{"formula": "amorphous (HfO2)0.726(Ta2O5)0.14(Nb2O5)0.083(Al2O3)0.051", "xc": "r²SCAN+rVV10", "remark": "a learned potential made the glass", "ρ [g/cm3]": 8.060, "Young's modulus E [GPa]": 127.085, "average coordination number of the cations": 6.134, "mean bond length [angstrom]": 2.048, "energy of formation [eV per atom]": -3.386}
{"formula": "Sr4FeO6", "sg": "R-3c, #167", "xc": "r2SCAN meta-GGA", "mass density [g/cm3]": 5.22, "cohesive energy (E_coh) [eV per atom]": 5.23}
{"formula": "NaSe2F2", "sg": "C2/m, #12", "xc": "r2SCAN meta-GGA", "mass density [g/cm3]": 3.933, "mean NN distance [angstrom]": 2.179, "a [angstrom]": 6.818, "lattice parameter b [angstrom]": 3.314, "cell parameter along the c axis [angstrom]": 8.775, "∠(a, c) of the conventional cell [degrees]": 111.2}
{"formula": "PbGeTeSe", "sg": "R3m", "xc": "r²SCAN+rVV10", "mass density [g/cm3]": 7.10, "E_compound − E_competing phases [meV atom⁻¹]": 55, "cohesive energy (E_coh) [eV per atom]": 3.39}
{"formula": "amorphous Sb55Ge10Te26Se9", "xc": "r²SCAN+rVV10", "remark": "a learned potential made the glass", "ρ [g/cm3]": 5.845, "Young's modulus E [GPa]": 26.485, "mean coordination number ⟨r⟩": 2.880, "mean bond length [angstrom]": 2.816, "energy of formation [eV per atom]": 0.044}
{"formula": "LiHo4Al3", "sg": "I4/mmm", "xc": "r2SCAN meta-GGA", "mass density [g/cm3]": 6.71, "E_compound − E_competing phases [meV atom⁻¹]": -1, "DOS(EF) [per eV per atom]": 0.33}
{"formula": "SrBiMn2O6", "sg": "I4mm, #107", "xc": "r²SCAN+U", "mass density [g/cm3]": 7.13}
{"formula": "amorphous (HfO2)0.68(ZrO2)0.19(TiO2)0.07(SrO)0.06", "xc": "r²SCAN+rVV10", "remark": "a learned potential made the glass", "ρ [g/cm3]": 8.153, "Young's modulus E [GPa]": 137.619, "average coordination number of the cations": 6.473, "mean bond length [angstrom]": 2.141, "energy of formation [eV per atom]": -3.676}
{"formula": "Ta3B4", "sg": "Immm, #71", "xc": "r2SCAN meta-GGA", "mass density [g/cm3]": 13.49, "cohesive energy (E_coh) [eV per atom]": 7.77, "DOS(EF) [per eV per atom]": 0.244, "expt.": "density 13.6 g/cm³ (Nb3B4 type, X-ray)"}
{"formula": "Nd3ThN4", "sg": "Cmmm, #65", "xc": "r2SCAN meta-GGA", "mass density [g/cm3]": 8.72, "E_compound − E_competing phases [meV atom⁻¹]": 4, "DOS(EF) [per eV per atom]": 0.18}
{"formula": "BaTa5Ni3", "sg": "R-3m, #166", "xc": "r2SCAN meta-GGA", "mass density [g/cm3]": 12.58, "E_compound − E_competing phases [meV atom⁻¹]": 617, "cohesive energy (E_coh) [eV per atom]": 5.81, "DOS(EF) [per eV per atom]": 0.92}
{"formula": "H2NiO2", "sg": "C2/m", "xc": "rev-vdW-DF2", "mass density [g/cm3]": 4.035, "mean NN distance [angstrom]": 1.198, "a [angstrom]": 5.486, "lattice parameter b [angstrom]": 3.135, "cell parameter along the c axis [angstrom]": 4.436, "∠(a, c) of the conventional cell [degrees]": 90.03, "expt.": "H2NiO2 (β, P-3m1): density 3.948 g/cm³"}
{"formula": "amorphous Zr39Al25Hf25Y11 oxide", "xc": "r²SCAN+rVV10", "remark": "a learned potential made the glass", "ρ [g/cm3]": 6.150, "Young's modulus E [GPa]": 149.241, "average coordination number of the cations": 6.153, "mean bond length [angstrom]": 2.095, "energy of formation [eV per atom]": -3.604}
{"formula": "Pd3Pt4", "sg": "P63/m, #176", "xc": "r2SCAN meta-GGA", "mass density [g/cm3]": 17.17, "E_compound − E_competing phases [meV atom⁻¹]": 67, "cohesive energy (E_coh) [eV per atom]": 4.97, "DOS(EF) [per eV per atom]": 1.75}
{"formula": "Co82Cr6B12 glass (at.%)", "xc": "r2SCAN meta-GGA", "remark": "a learned potential made the glass", "ρ [g/cm3]": 8.429, "mean coordination number ⟨r⟩": 12.395, "mean bond length [angstrom]": 2.457, "energy of formation [eV per atom]": 0.106}
{"formula": "Ti3W5Ru2", "sg": "P4/mmm, #123", "xc": "r2SCAN meta-GGA", "mass density [g/cm3]": 13.69, "E_compound − E_competing phases [meV atom⁻¹]": 20, "cohesive energy (E_coh) [eV per atom]": 7.01, "DOS(EF) [per eV per atom]": 0.30}